Calculated properties

Task: estimate the DFT-PBEsol result for monoclinic Pb2TeSe6 (space group #12).
Answer: volume of the unit cell (18 atoms) 483.8 Å³

Q: What does r²SCAN+D3(BJ) give for tetragonal ordered Ta2.5Nb0.5Si2 (space group #83)?
A: The volume of the unit cell (10 atoms) is 154.6 Å³.

Task: estimate the MACE-MPA-0 (machine-learned potential) result for orthorhombic MoRe3 (space group #25).
Answer: volume of the unit cell (Z = 1) 61.49 Å³ and volume per atom 15.37 Å³

Task: estimate the DFT-PBEsol result for tetragonal CsNa2VO4 (space group #121).
Answer: volume of the unit cell (16 atoms) 264.8 Å³

Q: What does DFT (r2SCAN) give for tetragonal CrGe2 (space group #123)?
A: The volume of the unit cell (Z = 1) is 47.01 Å³.

Task: estimate the DFT (r2SCAN) result for Ni2RuIr (space group Cm).
Answer: volume of the unit cell (Z = 2) 98.00 Å³

Task: estimate the PET-OMat-S (machine-learned potential) result for hexagonal YbFe2 (space group #194).
Answer: volume of the unit cell (12 atoms) 183.2 Å³

Task: estimate the PET-OMat-S (machine-learned potential) result for Cu3AgBr4 (space group P-43m).
Answer: volume of the unit cell (Z = 1) 200.1 Å³

Q: What does revPBE+D3 give for half-Heusler MnPtSn (space group #216)?
A: The volume of the unit cell (12 atoms) is 230.3 Å³.

Q: What does r²SCAN+rVV10 give for AlTe (space group P-3m1)?
A: The volume of the unit cell (Z = 2) is 125.7 Å³ and the volume per atom is 31.42 Å³.

Task: estimate the BEEF-vdW result for tetragonal Mo2WB2 (space group #127).
Answer: volume of the unit cell (10 atoms) 115.8 Å³ and volume per atom 11.58 Å³

Task: estimate the SevenNet-0 (machine-learned potential) result for Hf2Cu3 (space group P4/nmm).
Answer: volume of the unit cell 159.5 Å³ and number of formula units Z 2

Task: estimate the PBE+D3(BJ) result for Ga8Te2Se3S3 (space group P3m1).
Answer: volume of the unit cell 395.3 Å³, number of atoms in the cell 16 and volume per atom 24.71 Å³

Q: What does DFT-PBEsol give for wurtzite LiBr (space group P63mc)?
A: The volume of the unit cell (Z = 2) is 98.01 Å³.

Q: What does PET-MAD-S 1.6 (machine-learned potential) give for trigonal LiPdGaCl6 (space group #163)?
A: The volume of the unit cell is 358.5 Å³, the number of formula units Z is 2 and the volume per atom is 19.92 Å³.

Q: What does DFT (r2SCAN) give for orthorhombic MgPd3 (space group #59)?
A: The volume of the unit cell is 122.4 Å³ and the number of atoms in the cell is 8.

Q: What does DFT (r2SCAN) give for Ca3Cd2P4 (space group C2/m)?
A: The volume of the unit cell (Z = 2) is 402.1 Å³.

Q: What does DFT (r2SCAN) give for monoclinic BaSrScSbO6 (space group #8)?
A: The volume of the unit cell (Z = 2) is 270.0 Å³.

Task: estimate the DFT (r2SCAN) result for monoclinic La2WO6 (space group #13).
Answer: volume of the unit cell (Z = 4) 514.4 Å³ and volume per atom 14.29 Å³

Task: estimate the SevenNet-0 (machine-learned potential) result for Hf4BN (space group Cmmm).
Answer: volume of the unit cell (Z = 2) 202.4 Å³

Task: estimate the DFT-PBEsol result for hexagonal Y3RhAl3Ge2 (space group #189).
Answer: volume of the unit cell (Z = 1) 172.8 Å³

Task: estimate the hybrid DFT (HSE06) result for Pt2CoNiCu2Al4 (space group Cm).
Answer: volume of the unit cell 287.5 Å³ and number of formula units Z 2

Q: What does HSE12s+SOC give for tetragonal YZrAl (space group #129)?
A: The volume of the unit cell is 150.7 Å³, the number of formula units Z is 2 and the volume per atom is 25.11 Å³.

Task: estimate the DFT (r2SCAN) result for monoclinic Mo8RuZn (space group #12).
Answer: volume of the unit cell 1838 Å³ and number of formula units Z 12